Within SevenNet-0 (machine-learned potential), cubic Bi2Sn2O7 is found to have a volume of the conventional unit cell (Z = 8) of 1238 Å³ and a volume per atom of 14.07 Å³.

tetragonal ordered Hf0.5Ti0.5O2 in P-4m2 was studied in DFT (PBE), where its volume of the conventional unit cell (6 atoms) equals 64.16 Å³.

Within GFN1-xTB (tight binding), trigonal SnSi4C5 in P3m1 is found to have a volume of the conventional unit cell of 116.6 Å³ and a number of formula units Z of 1.

Within r2SCAN meta-GGA, rhombohedral ordered Hf0.5Zr1.5Se3 in R3 is found to have a volume of the conventional unit cell (hexagonal axes, 30 atoms) of 708.2 Å³.

Within DFT (PBEsol), PtSiS in Pca21 is found to have a volume of the conventional unit cell (12 atoms) of 191.9 Å³.

monoclinic MgAgAlTe3 in Cm was studied in HSE06 hybrid DFT, where its volume of the conventional unit cell equals 381.9 Å³, its number of formula units Z equals 2 and its volume per atom equals 31.82 Å³.

Within DFT (PBEsol), hexagonal MnIr3 in P63/mmc (remark: not the ground state) is found to have a volume of the conventional unit cell of 106.7 Å³ and a number of formula units Z of 2.

Within HSE06 hybrid DFT, triclinic LiGe2H3O5 in P1 is found to have a volume of the conventional unit cell of 139.6 Å³, a number of atoms in the cell of 11 and a volume per atom of 12.69 Å³.

Within r²SCAN+rVV10, monoclinic SiS2 in P21/c is found to have a volume of the conventional unit cell of 274.6 Å³ and a number of atoms in the cell of 12.

Within r²SCAN+SOC, Ti4C2PS in P-6m2 is found to have a volume of the conventional unit cell (Z = 1) of 100.2 Å³.

Within SOGGA, orthorhombic MgV2S4 in Pnnm is found to have a volume of the conventional unit cell (14 atoms) of 221.6 Å³.

orthorhombic K2Au2SeS in Pmc21 was studied in DFT (PBEsol), where its volume of the conventional unit cell equals 380.2 Å³ and its number of formula units Z equals 2.

tetragonal AuCu2PS4 in I-42m was studied in DFT (PBEsol), where its volume of the conventional unit cell equals 285.1 Å³ and its number of formula units Z equals 2.

orthorhombic Sr2LiAgIn4Sn2 in Amm2 was studied in r2SCAN meta-GGA, where its volume of the conventional unit cell equals 537.4 Å³, its number of formula units Z equals 2 and its volume per atom equals 26.87 Å³.

trigonal ScCu2AlO4 in P-3m1 was studied in SevenNet-l3i5 (machine-learned potential), where its volume of the conventional unit cell equals 92.98 Å³ and its number of formula units Z equals 1.

Within rVV10, orthorhombic LuOBr in Pmmn is found to have a volume of the conventional unit cell (6 atoms) of 137.6 Å³ and a volume per atom of 22.93 Å³.

YAuS2 in R-3m was studied in LAK, where its volume of the conventional unit cell (hexagonal axes) equals 329.5 Å³ and its number of formula units Z equals 3.

Within HSE03, monoclinic Ru2O5 in C2/m is found to have a volume of the conventional unit cell of 173.0 Å³ and a number of formula units Z of 2.

Within r2SCAN meta-GGA, tetragonal AlC2P in I-42d is found to have a volume of the conventional unit cell (16 atoms) of 167.8 Å³ and a volume per atom of 10.49 Å³.

Within DFT (PBE), monoclinic SnGeSe2 in Cm is found to have a volume of the conventional unit cell of 415.4 Å³, a number of formula units Z of 4 and a volume per atom of 25.96 Å³.

Within DFT-LDA, InGaPSb in Cm is found to have a volume of the conventional unit cell (16 atoms) of 423.1 Å³ and a volume per atom of 26.45 Å³.

NaCl-type SnSe was studied in DFT (PBEsol), where its volume of the conventional unit cell (8 atoms) equals 210.3 Å³.

Within r2SCAN meta-GGA, monoclinic Yb2RhRuO6 in C2/m is found to have a volume of the conventional unit cell of 230.8 Å³, a number of atoms in the cell of 20 and a volume per atom of 11.54 Å³.

rhombohedral Na4CuI5 in R-3m was studied in SevenNet-0 (machine-learned potential), where its volume of the conventional unit cell (hexagonal axes) equals 945.3 Å³ and its number of formula units Z equals 3.